Simulation summary

GaAl4As4Sb (R3m)
functional: GFN1-xTB (tight binding)
volume of the conventional unit cell (hexagonal axes): 688.6 Å³
number of formula units Z: 3

C10H7Sb3 (P-1)
functional: HSE06+D3
cell volume V (Z = 2): 645.3 Å³

BaHf2O5 (C2/m)
functional: PBEsol
volume of the conventional unit cell: 703.8 Å³
number of atoms in the cell: 48

TaTiN2 (P-6)
functional: PET-OMat-S (machine-learned potential)
volume of the conventional unit cell: 132.9 Å³
number of formula units Z: 3

GeSi3C3Sn (P3m1)
functional: PBE
cell volume (8 atoms): 114.3 Å³

Sc5C2 (P2_1/m)
functional: r2SCAN
unit cell volume: 262.4 Å³
number of atoms in the cell: 14

W2Ga2BC (Amm2)
functional: PBEsol
unit cell volume (Z = 2): 151.0 Å³

Al2InGaSe6 (P-3m1)
functional: PBE
conventional cell volume: 250.9 Å³
number of formula units Z: 1

Hf3Si3N8 (R-3m)
functional: PBE
unit cell volume (hexagonal axes): 461.2 Å³
number of formula units Z: 3
volume per atom: 10.98 Å³

Ga6PAs5 (C2)
functional: SevenNet-0 (machine-learned potential)
cell volume V (24 atoms): 557.1 Å³

osbornite (titanium mononitride)
functional: PBEsol
volume of the unit cell (Z = 4): 74.43 Å³

LiLaAg2 (R-3m)
functional: r2SCAN
volume of the unit cell (hexagonal axes): 279.8 Å³
number of atoms in the cell: 12

HfSnS2Te2 (P2/m)
functional: rev-vdW-DF2
cell volume (6 atoms): 164.2 Å³

HgSnBi2 (Fm-3m)
functional: PBEsol
cell volume V: 442.3 Å³
number of atoms in the cell: 16

CaLa2ZrO6 (P2_1/c)
functional: r2SCAN+D3(BJ)-ATM
conventional cell volume (20 atoms): 289.8 Å³

HfZr3O8 (I-42m)
functional: PET-OMat-S (machine-learned potential)
unit cell volume: 275.4 Å³
number of formula units Z: 2
volume per atom: 11.48 Å³